Calculated properties

r2SCAN meta-GGA gives BaB5O7F3 (space group Cmc21) a specific heat c$_v$ at 298 K of 0.616 J/(g K).
r2SCAN meta-GGA gives Li7TaO6 (space group R3) a specific heat c$_v$ at 298 K of 0.764 J/(g K).
r2SCAN meta-GGA gives PbSe2O5 (space group P21/c) a specific heat c$_v$ at 298 K of 0.355 J/(g K).
r2SCAN meta-GGA predicts that CsK$_2$Ho(PO$_4$)$_2$ (space group P-3m1) has a specific heat c$_v$ at 298 K of 0.452 J/(g K).
r2SCAN meta-GGA predicts that Ag$_2$CuAsS$_4$ (space group I-4) has a specific heat c$_v$ at 298 K of 0.382 J/(g K).
r2SCAN meta-GGA predicts that α-hafnium oxyphosphate has a specific heat c$_v$ at 298 K of 0.380 J/(g K).
r2SCAN meta-GGA gives Np(PO$_4$)F (space group P2$_1$/c) a specific heat c$_v$ at 298 K of 0.352 J/(g K).
r2SCAN meta-GGA predicts that ZnH$_2$C$_4$O$_4$ (space group C2/c) has a specific heat c$_v$ at 298 K of 0.767 J/(g K).